BEEF-vdW run on Al5P3Sb2 (space group I-4m2) finished: unit cell volume = 486.6 Å³, number of formula units Z = 2, volume per atom = 24.33 Å³
DFT (r2SCAN) run on Mg2Cd5S7 (space group R3m) finished: volume of the unit cell (hexagonal axes, 42 atoms) = 1033 Å³, volume per atom = 24.60 Å³
DFT-PBEsol run on KYTi2O6 (space group P4/mmm) finished: cell volume (Z = 1) = 114.3 Å³
hybrid DFT (HSE06) run on WZn6 (space group Fm-3m) finished: volume of the unit cell (Z = 4) = 455.3 Å³
SCAN+rVV10 run on antimony selenobromide (space group P6_3mc) finished: cell volume V = 179.3 Å³, number of atoms in the cell = 6
r²SCAN+rVV10 run on ordered Mg0.75Cd0.25Sb2 (space group C222) finished: cell volume V = 740.2 Å³, number of atoms in the cell = 24
DFT (r2SCAN) run on MoRu4Al3 (space group P4/mmm) finished: cell volume (8 atoms) = 109.1 Å³, volume per atom = 13.64 Å³
BEEF-vdW run on vanadium diselenide (space group R3m) finished: unit cell volume (hexagonal axes, 9 atoms) = 201.1 Å³, volume per atom = 22.34 Å³
r²SCAN+rVV10 run on H2O (space group Cmc21) finished: unit cell volume = 237.4 Å³, number of formula units Z = 8, volume per atom = 9.890 Å³
r²SCAN+rVV10 run on KBaI3 (space group R3c) finished: unit cell volume (hexagonal axes, 30 atoms) = 1525 Å³, volume per atom = 50.83 Å³
WC run on CdGaAsSe (space group R3m) finished: unit-cell volume (hexagonal axes, 12 atoms) = 303.8 Å³
DFT-PBEsol run on ordered Sc0.75Ga0.25N (space group Cmmm) finished: cell volume = 173.0 Å³, number of atoms in the cell = 16, volume per atom = 10.81 Å³
PET-MAD-S 1.6 (machine-learned potential) run on stannite-type Cu2CdSiTe4 finished: unit cell volume = 448.6 Å³, number of formula units Z = 2
DFT (r2SCAN) run on LiYPdSi (space group F-43m) finished: volume of the conventional unit cell = 266.5 Å³, number of formula units Z = 4
DFT (r2SCAN) run on Ga3Al2As5 (space group I-4m2) finished: unit cell volume = 456.0 Å³, number of formula units Z = 2
AM05 run on copper (space group Fm-3m) finished: volume of the conventional unit cell (4 atoms) = 45.03 Å³, volume per atom = 11.26 Å³